DFT results

## RuOF2 in Cmc2_1
r²SCAN+rVV10 results
magnetic moment per formula unit: 0.00 μB

## Cs2RuBrCl5 in I4mm
DFT (LDA) results
remark: another spin order may be lower
magnetic moment per formula unit: 2.00 μB

## Y2PtO5 in P4_2/m
DFT-r2SCAN results
magnetic moment per formula unit: 0.00 μB

## Th3CuAl5 in P-62m
DFT-r2SCAN results
magnetic moment per formula unit: 0.00 μB

## calcite-type FeBO3
r²SCAN+U results
magnetic moment per formula unit: 0.00 μB

## Ag2MgCl5 in C2/m
r²SCAN+rVV10 results
magnetic moment per formula unit: 0.00 μB

## Ca3Au2In in P4/mmm
DFT-r2SCAN results
magnetic moment per formula unit: 0.00 μB

## SrLu2O4 in Pnma
DFT-r2SCAN results
magnetic moment per formula unit: 0.00 μB

## Bi2CdSe4 in R-3m
r²SCAN+rVV10 results
magnetic moment per formula unit: 0.00 μB

## CeBrCl2 in Pm
DFT-PBEsol results
remark: another spin order may be lower
magnetic moment per formula unit: 1.0 μB

## Na3Mn2P3 in R-3m
DFT-r2SCAN results
magnetic moment per formula unit: 0.00 μB

## NaGaSb2 in P2_1/c
r²SCAN+rVV10 results
magnetic moment per formula unit: 0.00 μB

## KMn4O5F in P-4m2
PBE+U results
magnetic moment per formula unit: 0.00 μB

## Cs2ReSe4 in Pnma
r²SCAN+rVV10 results
magnetic moment per formula unit: 1.00 μB

## Na2HfGeO5 in P2_12_12_1
r²SCAN+rVV10 results
magnetic moment per formula unit: 0.00 μB

## LuTa2C3 in Immm
DFT-r2SCAN results
magnetic moment per formula unit: 0.00 μB

## TlSrF5 in C2/c
r²SCAN+rVV10 results
magnetic moment per formula unit: 0.00 μB

## ScVC2 in R-3m
DFT-r2SCAN results
magnetic moment per formula unit: 0.00 μB

## MnVSe3 in P2_1/m
rVV10 results
magnetic moment per formula unit: 0.00 μB

## Li2AgPb in F-43m
DFT-PBE results
magnetic moment per formula unit: 0.00 μB

## Ta3SiN in Cmcm
DFT-r2SCAN results
magnetic moment per formula unit: 0.00 μB

## KCuSe in Pnma
DFT-PBE results
magnetic moment per formula unit: 0.00 μB

## Ti2BCl2 in R-3m
DFT-r2SCAN results
magnetic moment per formula unit: 0.00 μB

## four-layer Aurivillius SrBi4Ti4O15 in Cmc2_1
DFT-HSE06 results
magnetic moment per formula unit: 0.00 μB

## CrMnSb2 in P-3m1
r²SCAN+rVV10 results
magnetic moment per formula unit: 6.70 μB

## CrPd5Cu2 in I4/mmm
WC results
remark: not the ground state
magnetic moment per formula unit: 2.82 μB

## Ni5FeCo4 in P4/mmm
rVV10 results
remark: another spin order may be lower
magnetic moment per formula unit: 12.57 μB

## Tl2NiMnO6 in P2_1/c
DFT-PBE results
magnetic moment per formula unit: 0.00 μB

## FeCo3 in R-3m
HISS results
remark: another spin order may be lower
magnetic moment per formula unit: 9.02 μB

## Rb2Ca6Si4O15 in P2/c
DFT-r2SCAN results
magnetic moment per formula unit: 0.00 μB

## Sr4MnPdO6 in C2/m
DFT-PBEsol results
remark: another spin order may be lower
magnetic moment per formula unit: 3.77 μB

## Sc4Fe2O in I4/mmm
OFR2 results
remark: another spin order may be lower
magnetic moment per formula unit: 2.30 μB